DFT results

1. NaPd₆InO₈ in Pm-3: r2SCAN unit-cell volume 189.0 Å³, number of atoms in the cell 16
2. WNiP2 in Pmn21: r2SCAN unit cell volume (Z = 2) 109.0 Å³, volume per atom 13.63 Å³
3. AlB2-type niobium diboride: CHGNet 0.3.0 (machine-learned potential) unit cell volume (3 atoms) 28.27 Å³
4. KPCO in R3m: PBEsol conventional cell volume (hexagonal axes) 317.5 Å³, number of atoms in the cell 12
5. Ti₃Nb₂WO₁₄ in C2/m: r2SCAN+rVV10 cell volume (80 atoms) 988.8 Å³
6. vanadium in Im-3m: MEAM (force field) unit-cell volume (2 atoms) 27.85 Å³, volume per atom 13.92 Å³
7. NiSiTe in F-43m: PBEsol cell volume (12 atoms) 215.6 Å³
8. Ni7O8 in C2/m: r2SCAN+U conventional cell volume (30 atoms) 284.7 Å³
9. W₄Si₃Ge₅ in Imm2: BEEF-vdW unit cell volume 354.2 Å³, number of formula units Z 2
10. rubidium superoxide in I4/mmm: PBEsol cell volume V (Z = 2) 112.8 Å³
11. Cs₂LiGaF₆ in P-3m1: PBEsol volume of the unit cell (10 atoms) 168.6 Å³
12. BaMgBi2 in I4/mmm: HSE06 unit cell volume 549.7 Å³, number of formula units Z 4
13. BaPbTi₂O₆ in P4/mmm: MACE-MPA-0 (machine-learned potential) volume of the unit cell (10 atoms) 128.5 Å³
14. Zr₂GaBi₃ in P-4m2: r2SCAN volume of the unit cell (Z = 1) 146.8 Å³, volume per atom 24.47 Å³
15. Sr2YScAg2Se6 in Cm: r2SCAN unit cell volume (Z = 2) 609.9 Å³, volume per atom 25.41 Å³
16. AlHfVO₆ in P2₁/c: r2SCAN unit cell volume (Z = 4) 351.7 Å³, volume per atom 9.770 Å³
17. Nb4MoSi in Cmmm: PET-OMat-S (machine-learned potential) unit cell volume (Z = 2) 204.1 Å³
18. Mg3CdHg4O8 in Pm: MACE-MPA-0 (machine-learned potential) unit cell volume 250.5 Å³, number of formula units Z 1, volume per atom 15.65 Å³
19. Zr₄AuCu in Cmmm: PBEsol volume of the conventional unit cell 236.5 Å³, number of atoms in the cell 12
20. MgScSe₂ in P4/mmm: PBEsol unit cell volume (Z = 1) 80.21 Å³
21. In6Sb5Bi in P-4m2: PBE unit-cell volume 445.3 Å³, number of formula units Z 1, volume per atom 37.11 Å³
22. CaAg₂Ga₄ in I4/mmm: BEEF-vdW volume of the conventional unit cell 287.4 Å³, number of formula units Z 2
23. Li3In in Fm-3m: revPBE unit-cell volume (Z = 4) 307.5 Å³
24. In₂CO in P3m1: PBE volume of the unit cell (Z = 1) 68.32 Å³
25. dicalcium silicide in Fm-3m: PET-MAD-S 1.6 (machine-learned potential) unit-cell volume 365.8 Å³, number of atoms in the cell 12, volume per atom 30.49 Å³
26. lead hafnate in R-3: r2SCAN unit cell volume (hexagonal axes, Z = 6) 522.7 Å³
27. Sr₂ZrSnO₆ in C2/m: MACE-MPA-0 (machine-learned potential) conventional cell volume (20 atoms) 280.7 Å³, volume per atom 14.04 Å³
28. CaPb₂Zr₃O₉ in P4mm: MACE-MPA-0+D3(BJ) (machine-learned potential) conventional cell volume 221.6 Å³, number of atoms in the cell 15
29. K₂Na₃B₃ in P4/mmm: r2SCAN cell volume 989.1 Å³, number of formula units Z 4
30. Zr₄MoCoSi₂ in I4/mcm: r2SCAN volume of the conventional unit cell 563.2 Å³, number of atoms in the cell 32
31. manganese(III) fluoride in Pm-3m: MACE-MPA-0 (machine-learned potential) volume of the conventional unit cell 60.94 Å³, number of atoms in the cell 4
32. Heusler MnFe₂Si: MACE-MPA-0 (machine-learned potential) conventional cell volume (16 atoms) 173.7 Å³